DFT results

- monoclinic NiWSe4 (P2/c): DFT-r2SCAN volume of the conventional unit cell (12 atoms) 230.8 Å³
- orthorhombic ScNi4Si (Cmmm): DFT-PBEsol volume of the conventional unit cell (12 atoms) 148.6 Å³
- trigonal Mg2Cd4S3Se3 (P3m1): PET-MAD-S 1.6 (machine-learned potential) volume of the conventional unit cell (Z = 1) 314.4 Å³
- hexagonal Kr (P63/mmc): r2SCAN+rVV10 volume of the conventional unit cell (2 atoms) 86.24 Å³
- rhombohedral Sr2SSe (R-3m): DFT-PBEsol volume of the conventional unit cell (hexagonal axes) 338.9 Å³, number of formula units Z 3
- H16AsP3F4 (Cm): SevenNet-l3i5+D3(BJ) (machine-learned potential) volume of the conventional unit cell 961.2 Å³, number of formula units Z 2, volume per atom 20.03 Å³
- rhombohedral Ag2Te3 (R-3m): rVV10 volume of the conventional unit cell (hexagonal axes) 406.2 Å³, number of atoms in the cell 15
- PbSnO4 (I-4m2): DFT-r2SCAN volume of the conventional unit cell 176.9 Å³, number of formula units Z 2
- triclinic SnSiS2Se2 (P-1): rev-vdW-DF2 volume of the conventional unit cell 136.7 Å³, number of atoms in the cell 6
- Mn3IrH (P-4m2): DFT-r2SCAN volume of the conventional unit cell (5 atoms) 57.55 Å³
- monoclinic Li3Ca2USe6 (C2/m): DFT-r2SCAN volume of the conventional unit cell 567.1 Å³, number of atoms in the cell 24
- cubic Yb4Ag3PtSb4 (P-43m): DFT-PBEsol volume of the conventional unit cell (Z = 1) 292.3 Å³, volume per atom 24.36 Å³